Computed values

Task: estimate the r2SCAN result for Cu2U3Se7 [P63].
Answer: ⟨q_Bader⟩(Cu) 0.35 e, ⟨q_Bader⟩(U) 1.96 e and ⟨q_Bader⟩(Se) -0.94 e

Task: estimate the r2SCAN+rVV10 result for C15H10Br2N2O2 [P-1].
Answer: ⟨q_Bader⟩(C) 0.28 e, ⟨q_Bader⟩(H) 0.07 e, ⟨q_Bader⟩(O) -1.10 e, ⟨q_Bader⟩(N) -1.26 e and ⟨q_Bader⟩(Br) -0.07 e

Q: What does r2SCAN give for Y2Pt4InSi3 [P-4m2]?
A: The ⟨q_Bader⟩(Y) is 1.84 e, the ⟨q_Bader⟩(Pt) is -1.62 e, the ⟨q_Bader⟩(In) is 0.60 e and the ⟨q_Bader⟩(Si) is 0.74 e.

Task: estimate the r2SCAN result for rhombohedral K2Sn2O3.
Answer: ⟨q_Bader⟩(K) 0.82 e, ⟨q_Bader⟩(Sn) 1.25 e and ⟨q_Bader⟩(O) -1.38 e

Q: What does r2SCAN+rVV10 give for La3AuTe2 [C2/m]?
A: The ⟨q_Bader⟩(La) is 1.54 e, the ⟨q_Bader⟩(Au) is -1.83 e and the ⟨q_Bader⟩(Te) is -1.40 e.

Q: What does r2SCAN give for Sr2NiRhGa4 [Amm2]?
A: The ⟨q_Bader⟩(Sr) is 1.34 e, the ⟨q_Bader⟩(Ni) is -0.75 e, the ⟨q_Bader⟩(Rh) is -1.17 e and the ⟨q_Bader⟩(Ga) is -0.19 e.

Task: estimate the r2SCAN result for TaRhCu2 [I-4m2].
Answer: ⟨q_Bader⟩(Ta) 1.34 e, ⟨q_Bader⟩(Rh) -0.87 e and ⟨q_Bader⟩(Cu) -0.24 e

Task: estimate the r2SCAN result for Sc6ZrSn [P4/mmm].
Answer: ⟨q_Bader⟩(Sc) 0.83 e, ⟨q_Bader⟩(Zr) -2.49 e and ⟨q_Bader⟩(Sn) -2.27 e

Q: What does r2SCAN+U give for Sr2MnMoO6 [I4/m]?
A: The ⟨q_Bader⟩(Sr) is 1.63 e, the ⟨q_Bader⟩(Mn) is 1.83 e, the ⟨q_Bader⟩(Mo) is 2.64 e and the ⟨q_Bader⟩(O) is -1.29 e.

Q: What does r2SCAN give for K3Na2InO4 [P21/c]?
A: The ⟨q_Bader⟩(K) is 0.80 e, the ⟨q_Bader⟩(Na) is 0.84 e, the ⟨q_Bader⟩(In) is 1.65 e and the ⟨q_Bader⟩(O) is -1.43 e.

Task: estimate the r2SCAN result for Fe2Ni [C2/m].
Answer: ⟨q_Bader⟩(Fe) 0.17 e and ⟨q_Bader⟩(Ni) -0.35 e

Task: estimate the r2SCAN result for Mg4AgIn5 [P4/mmm].
Answer: ⟨q_Bader⟩(Mg) 1.42 e, ⟨q_Bader⟩(Ag) -0.26 e and ⟨q_Bader⟩(In) -1.08 e

Task: estimate the r2SCAN result for RuSi64 [P-43m].
Answer: ⟨q_Bader⟩(Ru) -0.41 e and ⟨q_Bader⟩(Si) 0.01 e

Task: estimate the r2SCAN result for Sr2Ir4SnAs3 [P-4m2].
Answer: ⟨q_Bader⟩(Sr) 1.40 e, ⟨q_Bader⟩(Ir) -0.81 e, ⟨q_Bader⟩(Sn) 0.74 e and ⟨q_Bader⟩(As) -0.10 e

Task: estimate the r2SCAN result for LaAu2GaAl [P4/nmm].
Answer: ⟨q_Bader⟩(La) 1.63 e, ⟨q_Bader⟩(Au) -1.77 e, ⟨q_Bader⟩(Ga) 0.27 e and ⟨q_Bader⟩(Al) 1.65 e

Q: What does r2SCAN give for ZrPd9Al2 [P4/mmm]?
A: The ⟨q_Bader⟩(Zr) is 1.82 e, the ⟨q_Bader⟩(Pd) is -0.57 e and the ⟨q_Bader⟩(Al) is 1.67 e.

Task: estimate the r2SCAN result for BaGeN2 [Cmce].
Answer: ⟨q_Bader⟩(Ba) 1.48 e, ⟨q_Bader⟩(Ge) 1.95 e and ⟨q_Bader⟩(N) -1.72 e

Q: What does r2SCAN give for LaPtAuSn2 [P21/m]?
A: The ⟨q_Bader⟩(La) is 1.62 e, the ⟨q_Bader⟩(Pt) is -1.51 e, the ⟨q_Bader⟩(Au) is -0.92 e and the ⟨q_Bader⟩(Sn) is 0.40 e.

Q: What does r2SCAN give for YMg4Ga2 [P42/mnm]?
A: The ⟨q_Bader⟩(Y) is 1.59 e and the ⟨q_Bader⟩(Ga) is -3.16 e.

Q: What does r2SCAN give for La4IrSi [P21/m]?
A: The ⟨q_Bader⟩(La) is 1.06 e, the ⟨q_Bader⟩(Ir) is -2.31 e and the ⟨q_Bader⟩(Si) is -1.95 e.

Q: What does r2SCAN+rVV10 give for Ag2ZnGeTe4 [I-42m]?
A: The ⟨q_Bader⟩(Ag) is 0.12 e, the ⟨q_Bader⟩(Zn) is 0.59 e, the ⟨q_Bader⟩(Ge) is 0.48 e and the ⟨q_Bader⟩(Te) is -0.33 e.

Task: estimate the r2SCAN+rVV10 result for C12H14Cl6N2Pu [P-1].
Answer: ⟨q_Bader⟩(N) -1.36 e, ⟨q_Bader⟩(H) 0.17 e, ⟨q_Bader⟩(Pu) 2.26 e, ⟨q_Bader⟩(C) 0.17 e and ⟨q_Bader⟩(Cl) -0.66 e

Q: What does r2SCAN give for Zr2Cu3Al [P63/mmc]?
A: The ⟨q_Bader⟩(Zr) is 1.18 e, the ⟨q_Bader⟩(Cu) is -1.00 e and the ⟨q_Bader⟩(Al) is 0.63 e.

Q: What does r2SCAN give for CuIn2 [C2/c]?
A: The ⟨q_Bader⟩(Cu) is -0.33 e and the ⟨q_Bader⟩(In) is 0.17 e.